{"compound": "Ba2GaSnAs", "space_group": "#11", "method": "HSE06 + spin-orbit coupling", "intrinsic thermopower at room temperature [μV K⁻¹]": 127, "intrinsic thermopower at 600 K [μV K⁻¹]": 70, "intrinsic thermopower at 900 K [μV K⁻¹]": 46}
{"compound": "LuBiO4", "space_group": "P2/c", "method": "r2SCAN + spin-orbit coupling", "remark": "The undoped crystal's own electrons and holes change the coefficient by 10 μV/K or more up to 10¹⁹ per cm³ at 900 K, and the second set's often at heavier doping and lower temperature too. Those values, of which some even have their sign reversed, hang on the gap, and on giving electrons and holes the same relaxation time. r2SCAN usually makes a gap too narrow. HSE06 gives these bands a gap of 2.06 eV", "intrinsic thermopower at 600 K [μV K⁻¹]": -640, "intrinsic thermopower at 900 K [μV K⁻¹]": -436}
{"compound": "Ba3Bi2TeO9", "space_group": "#165", "method": "r2SCAN + spin-orbit coupling", "intrinsic thermopower at 900 K [μV K⁻¹]": -444}
{"compound": "Y6Ge3S14", "space_group": "#143", "method": "r2SCAN + spin-orbit coupling", "remark": "The undoped crystal's own electrons and holes change the coefficient by 10 μV/K or more up to 10¹⁸ per cm³ at 900 K, and the second set's often at heavier doping and lower temperature too. Those values hang on the gap, and on giving electrons and holes the same relaxation time. r2SCAN usually makes a gap too narrow. HSE06 gives these bands a gap of 1.98 eV; The holes are so heavy that they may hop rather than move in bands, which the calculation assumes", "undoped thermopower at 900 K with ∇T along a [μV K⁻¹]": -146, "Seebeck coefficient Sc of the undoped material at 900 K [μV K⁻¹]": -895}
{"compound": "FeAl3", "space_group": "P42/mnm", "method": "r2SCAN + spin-orbit coupling", "remark": "The undoped crystal's own electrons and holes change the coefficient by 10 μV/K or more up to 10¹⁸ per cm³ at 300 K, up to 10¹⁹ at 600 K and up to 10²⁰ at 900 K, and the second set's often at heavier doping and lower temperature too. Those values hang on the gap, and on giving electrons and holes the same relaxation time. HSE06 gives these bands a gap of 0.65 eV", "intrinsic thermopower at room temperature [μV K⁻¹]": 181, "intrinsic thermopower at 600 K [μV K⁻¹]": 125, "intrinsic thermopower at 900 K [μV K⁻¹]": 87}
{"compound": "CuScAs2O7", "space_group": "#5", "method": "r2SCAN + spin-orbit coupling", "remark": "The undoped crystal's own electrons and holes change the coefficient by 10 μV/K or more up to 10¹⁹ per cm³ at 600 K and up to 10²⁰ at 900 K, and the second set's often at heavier doping and lower temperature too. Those values, of which some even have their sign reversed, hang on the gap, and on giving electrons and holes the same relaxation time. r2SCAN usually makes a gap too narrow. HSE06 gives these bands a gap of 2.11 eV; The holes are so heavy that they may hop rather than move in bands, which the calculation assumes", "intrinsic thermopower at 600 K [μV K⁻¹]": -417, "intrinsic thermopower at 900 K [μV K⁻¹]": -302}
{"compound": "InS", "space_group": "#194", "method": "r2SCAN + spin-orbit coupling", "undoped thermopower at 900 K with ∇T along a [μV K⁻¹]": -614}
{"compound": "SrBiGaO5", "space_group": "#15", "method": "r2SCAN + spin-orbit coupling", "thermopower S (undoped, best-conducting direction, 900 K) [μV K⁻¹]": -731, "intrinsic thermopower along the second most conductive direction at 900 K [μV K⁻¹]": -884, "thermoelectric power of the undoped crystal along its least conducting principal axis at 900 K [μV K⁻¹]": -776}
{"compound": "half-Heusler ScNiSb", "space_group": "F-43m", "method": "r2SCAN + spin-orbit coupling", "remark": "The undoped crystal's own electrons and holes change the coefficient by 10 μV/K or more up to 10¹⁹ per cm³ at 600 K and up to 10²⁰ at 900 K, and the second set's often at heavier doping and lower temperature too. Those values hang on the gap, and on giving electrons and holes the same relaxation time. HSE06 gives these bands a gap of 0.35 eV", "intrinsic thermopower at room temperature [μV K⁻¹]": 112, "intrinsic thermopower at 600 K [μV K⁻¹]": 50, "intrinsic thermopower at 900 K [μV K⁻¹]": 29}
{"compound": "BeP2", "space_group": "#15", "method": "HSE06 + spin-orbit coupling", "intrinsic thermopower at 900 K [μV K⁻¹]": 34}
{"compound": "CaYCuTe2Se", "space_group": "Cmcm", "method": "HSE06 + spin-orbit coupling", "intrinsic thermopower at 600 K [μV K⁻¹]": 22, "intrinsic thermopower at 900 K [μV K⁻¹]": -27}
{"compound": "In2GaAs3", "space_group": "#119", "method": "r2SCAN + spin-orbit coupling", "remark": "The undoped crystal's own electrons and holes change the coefficient by 10 μV/K or more up to 10¹⁹ per cm³ at 600 K and up to 10¹⁹ at 900 K, and the second set's often at heavier doping and lower temperature too. Those values, of which some even have their sign reversed, hang on the gap, and on giving electrons and holes the same relaxation time. r2SCAN usually makes a gap too narrow. HSE06 gives these bands a gap of 0.49 eV", "intrinsic thermopower at 600 K [μV K⁻¹]": -140, "intrinsic thermopower at 900 K [μV K⁻¹]": -104}
{"compound": "CaCuP", "space_group": "#194", "method": "r2SCAN + spin-orbit coupling", "remark": "The undoped crystal's own electrons and holes change the coefficient by 10 μV/K or more up to 10¹⁹ per cm³ at 300 K, up to 10²⁰ at 600 K and up to 10²⁰ at 900 K, and the second set's often at heavier doping and lower temperature too. Those values hang on the overlap, and on giving electrons and holes the same relaxation time. r2SCAN can close a real gap. HSE06 gives these bands a gap of 0.40 eV", "undoped thermopower at room temperature with ∇T along a [μV K⁻¹]": 30, "undoped thermopower at 600 K with ∇T along a [μV K⁻¹]": 42, "undoped thermopower at 900 K with ∇T along a [μV K⁻¹]": 48, "Seebeck coefficient Sc of the undoped material at room temperature [μV K⁻¹]": -106, "Seebeck coefficient Sc of the undoped material at 600 K [μV K⁻¹]": -125, "Seebeck coefficient Sc of the undoped material at 900 K [μV K⁻¹]": -146}
{"compound": "WC-type NbN", "method": "HSE06 + spin-orbit coupling", "intrinsic thermopower at room temperature [μV K⁻¹]": 6, "intrinsic thermopower at 600 K [μV K⁻¹]": 26, "intrinsic thermopower at 900 K [μV K⁻¹]": 48}
{"compound": "SrAs", "space_group": "#189", "method": "HSE06 + spin-orbit coupling", "undoped thermopower at room temperature with ∇T along a [μV K⁻¹]": 231, "undoped thermopower at 600 K with ∇T along a [μV K⁻¹]": 198, "undoped thermopower at 900 K with ∇T along a [μV K⁻¹]": 205, "Seebeck coefficient Sc of the undoped material at room temperature [μV K⁻¹]": -735, "Seebeck coefficient Sc of the undoped material at 600 K [μV K⁻¹]": -449, "Seebeck coefficient Sc of the undoped material at 900 K [μV K⁻¹]": -362}
{"compound": "Sr3Mg2Cu2Sb4", "space_group": "#164", "method": "r2SCAN + spin-orbit coupling", "remark": "The undoped crystal's own electrons and holes change the coefficient by 10 μV/K or more up to 10¹⁸ per cm³ at 600 K and up to 10¹⁹ at 900 K, and the second set's often at heavier doping and lower temperature too. Those values hang on the gap, and on giving electrons and holes the same relaxation time. r2SCAN usually makes a gap too narrow. HSE06 gives these bands a gap of 0.60 eV", "undoped thermopower at room temperature with ∇T along a [μV K⁻¹]": 255, "undoped thermopower at 600 K with ∇T along a [μV K⁻¹]": 112, "undoped thermopower at 900 K with ∇T along a [μV K⁻¹]": 69, "Seebeck coefficient Sc of the undoped material at room temperature [μV K⁻¹]": 237}
{"compound": "Zr2RuPdSb2", "space_group": "I-42d", "method": "r2SCAN + spin-orbit coupling", "remark": "The undoped crystal's own electrons and holes change the coefficient by 10 μV/K or more up to 10¹⁹ per cm³ at 900 K, and the second set's often at heavier doping and lower temperature too. Those values hang on the gap, and on giving electrons and holes the same relaxation time. HSE06 gives these bands a gap of 1.14 eV", "intrinsic thermopower at 600 K [μV K⁻¹]": -30, "intrinsic thermopower at 900 K [μV K⁻¹]": -55}
{"compound": "NaMgAs", "space_group": "#129", "method": "r2SCAN + spin-orbit coupling", "intrinsic thermopower at 900 K [μV K⁻¹]": -616}
{"compound": "SiAs4Se8", "space_group": "#216", "method": "r2SCAN + spin-orbit coupling", "remark": "The undoped crystal's own electrons and holes change the coefficient by 10 μV/K or more up to 10¹⁸ per cm³ at 600 K and up to 10¹⁹ at 900 K, and the second set's often at heavier doping and lower temperature too. Those values, of which some even have their sign reversed, hang on the gap, and on giving electrons and holes the same relaxation time. r2SCAN usually makes a gap too narrow. HSE06 gives these bands a gap of 0.98 eV", "intrinsic thermopower at 600 K [μV K⁻¹]": -241, "intrinsic thermopower at 900 K [μV K⁻¹]": -165}
{"compound": "ordered ZnSe0.8S0.2", "space_group": "#160", "method": "r2SCAN + spin-orbit coupling", "intrinsic thermopower at 900 K [μV K⁻¹]": -757}
{"compound": "YWN3", "space_group": "Ama2", "method": "r2SCAN + spin-orbit coupling", "undoped thermopower at 900 K with ∇T along a [μV K⁻¹]": 66, "intrinsic Sbb(900 K) [μV K⁻¹]": 960, "Seebeck coefficient Sc of the undoped material at 900 K [μV K⁻¹]": -1028}
{"compound": "PbTe", "space_group": "#194", "method": "r2SCAN + spin-orbit coupling", "remark": "The undoped crystal's own electrons and holes change the coefficient by 10 μV/K or more up to 10²⁰ per cm³ at 300 K, up to 10²¹ at 600 K and up to 10²¹ at 900 K, and the second set's often at heavier doping and lower temperature too. Those values hang on the overlap, and on giving electrons and holes the same relaxation time. r2SCAN can close a real gap. HSE06 gives these bands no gap", "undoped thermopower at room temperature with ∇T along a [μV K⁻¹]": 45, "undoped thermopower at 600 K with ∇T along a [μV K⁻¹]": 32, "undoped thermopower at 900 K with ∇T along a [μV K⁻¹]": 20, "Seebeck coefficient Sc of the undoped material at 600 K [μV K⁻¹]": -13, "Seebeck coefficient Sc of the undoped material at 900 K [μV K⁻¹]": -12}
{"compound": "Ag2InAlTe4", "space_group": "I-4", "method": "HSE06 + spin-orbit coupling", "intrinsic thermopower at 900 K [μV K⁻¹]": -434}
{"compound": "Ba2MgBi2", "space_group": "#36", "method": "r2SCAN + spin-orbit coupling", "remark": "The undoped crystal's own electrons and holes change the coefficient by 10 μV/K or more up to 10¹⁸ per cm³ at 600 K and up to 10¹⁹ at 900 K, and the second set's often at heavier doping and lower temperature too. Those values hang on the gap, and on giving electrons and holes the same relaxation time. r2SCAN usually makes a gap too narrow. HSE06 gives these bands a gap of 0.47 eV", "intrinsic thermopower at room temperature [μV K⁻¹]": -144, "intrinsic thermopower at 600 K [μV K⁻¹]": -101, "intrinsic thermopower at 900 K [μV K⁻¹]": -74}